[LDA] As₂S₂Se (space group R3m, #160), on the lattice of Sb2S2Se (remark: doubtful: the gap is so narrow that the bands may be crossed or inverted): calculated E_g^dir = 0.449 eV
[r²SCAN] yttrium platinum fluoride (YPtF₇) (space group P2₁/c, #14): m_h at 11° to the (100) plane normal = 5.2 m0, m*_h,b = 10 m0, hole mass 11° off the c-axis = 14 m0
[r2SCAN + spin-orbit coupling] NH₄In(HPO₃)₂ (space group P6₃mc, #186), conduction electrons: Seebeck coefficient at room temperature and a carrier concentration of 1e+18 cm⁻³ = -463 μV/K, Seebeck coefficient at room temperature and a carrier concentration of 1e+19 cm⁻³ = -270 μV/K, Seebeck coefficient at room temperature and a carrier concentration of 1e+20 cm⁻³ = -109 μV/K, Seebeck coefficient at room temperature and a carrier concentration of 1e+21 cm⁻³ = -26 μV/K
[r²SCAN] titanium tin oxide (Ti₇Sn₃O₂₀) (space group Cmmm, #65): energy above the hull (EAH) = 37 meV per atom, cohesive energy = 6.16 eV atom⁻¹, mass per unit volume = 5.13 g/cm^3, formation energy with SOC = -2.850 eV atom⁻¹